Calculated properties

With PBEsol, we obtain for Li4ICl3 [Pm-3m, No. 221] (remark: doubtful: the cell and its end members may not have kept one structure) an enthalpy of mixing ΔH_mix from the Fm-3m end members LiCl and LiI of 69.52 meV atom⁻¹.